Simulation summary

| crystal | symmetry | case | functional | formation energy with Fermi level in mid gap [eV] |
|---|---|---|---|---|
| AgInSe₃Zn | Cm, no. 8 | In(Zn), in the growth that favours it most | r2SCAN+rVV10 with HSE06 band edges | 0.10 |